We ran r2SCAN on Np2Tc3Ge4 in P21/c and found that its plasma frequency is 1.56 eV, its rms Fermi velocity is 1.73 ×10⁵ m/s, its resistivity times mean free path is 38.3 ×10⁻¹⁶ Ω m², its lowest plasma frequency is 1.35 eV, its highest plasma frequency is 1.75 eV and its resistivity times mean free path along best axis is 34.1 ×10⁻¹⁶ Ω m².

When Tm15S22 in C2/m is calculated with r2SCAN, the unscreened plasma energy of free electrons is 1.27 eV, the least unscreened plasma energy over polarisations is 0.32 eV, the lowest plasmon is 0.76 eV, the interband onset is 2.65 eV, the width of clear window above plasmon is 1.89 eV and the sunlight absorbed by an opaque piece is 80 %.

When the Mössbauer signal from 99Ru nuclei in Ir₂RuV₃ in P4/mmm, #123 is calculated with r2SCAN, the isomer shift against Ru metal (Ru) is 0.17 mm/s, the quadrupole coupling (Ru) is 0.58 mm/s, the field gradient Vzz (Ru) is 7.49 ×10²¹ V/m² and the field gradient's asymmetry (Ru) is 0.00.

When a self-trapped electron in wolframite-type MgWO4 in P2/c is calculated with r2SCAN, the trapping energy is 0.39 eV, the level below conduction band is 1.25 eV, the distortion energy is 0.86 eV and the hopping barrier is 0.07 eV.

We ran r2SCAN on VNiAl2 in P4/mmm and found that its field gradient Vzz (V) is 0.63 ×10²¹ V/m², its field gradient's asymmetry (V) is 0.00, its quadrupole coupling size (V) is 0.786 MHz, its highest NQR line (V) is 0.168 MHz, its field gradient Vzz (Ni) is 1.49 ×10²¹ V/m² and its field gradient's asymmetry (Ni) is 0.00.

We ran r²SCAN+rVV10 on Ag₂Y₂Te₃S in Cm, #8 and found that its elastic constant (C44) is 29.2 GPa, its elastic constant (C55) is 25.7 GPa, its elastic constant (C66) is 19.7 GPa, its elastic constant (C15) is -0.7 GPa, its elastic constant (C25) is -0.6 GPa and its elastic constant (C35) is -0.8 GPa.

When AgSbF6 in R-3 (at 3 GPa) is calculated with PET-MAD-S 1.6 (machine-learned potential), the lowest optical phonon at the zone centre (negative if imaginary) is 85.93 cm⁻¹.

When S substituting for P in InAl3N3P in P3m1 (1 in 4) is calculated with r2SCAN, the density of states within about 0.4 eV of the Fermi level is 0.062 states/eV per atom.

When Ba₆SbAs₂P in P2₁/c, #14 is calculated with r²SCAN+rVV10, the energy above hull is 97 meV/atom, the cohesive energy is 3.80 eV/atom, the density is 4.42 g/cm³ and the formation energy with spin-orbit coupling is -1.222 eV/atom.

When Zn₂LaSr in P4/mmm, #123 is calculated with r2SCAN, the volume is 28 Å³ per atom.

We ran r2SCAN on the pyrochlore Pt₂Nd₂O₇(3 3 1) surface (terminated by 2 O, with NdPt (out of NdPt₃) and 2 O beneath) and found that its work function is 5.1 eV.

When CaSrO₂ in R-3m, #166 (600 K) is calculated with r2SCAN, the lattice thermal conductivity (a) is 4.0 W/(m K), the lattice thermal conductivity (b) is 4.0 W/(m K) and the lattice thermal conductivity (c) is 4.0 W/(m K).

When WVNbTi in F-43m, #216 (under 3 GPa pressure) is calculated with MACE-MPA-0 (machine-learned potential), the lowest optical phonon at the zone centre (negative if imaginary) is 159.7 cm⁻¹.

We ran r2SCAN on Cu3SiSeS3 in Cm and found that its plasma frequency is 2.53 eV, its rms Fermi velocity is 2.33 ×10⁵ m/s, its resistivity times mean free path is 19.7 ×10⁻¹⁶ Ω m², its lowest plasma frequency is 2.39 eV, its highest plasma frequency is 2.77 eV and its resistivity times mean free path along best axis is 16.0 ×10⁻¹⁶ Ω m².

We ran r2SCAN on AuPt₂Ca₄ in R-3m, #166 and found that its volume is 25 Å³ per atom.

When YLa₃S₆ in R-3, #148 is calculated with r²SCAN+rVV10, the rms displacement along one axis at 0 K (La) is 0.038 Å, the rms displacement along one axis at 0 K (Y) is 0.041 Å and the rms displacement along one axis at 0 K (S) is 0.055 Å.